Calculated properties

According to OFR2, SrIrIn2 [Cmcm] has a conventional cell volume (Z = 4) of 378.5 Å³.
At the HSE06+D3 level, Cd$_{6}$S$_{6}$HCl [P2$_{1}$/m] shows a conventional cell volume of 662.2 Å³, a number of formula units Z of 2 and a volume per atom of 23.65 Å³.
At the r2SCAN level, AuCu$_{2}$GeS$_{4}$ [I$\bar{4}$2m] shows a conventional cell volume of 306.4 Å³ and a number of formula units Z of 2.
According to HSE06, NiK$_{2}$Cs$_{2}$O$_{4}$ [Cm] has a conventional cell volume of 391.8 Å³, a number of atoms in the cell of 18 and a volume per atom of 21.77 Å³.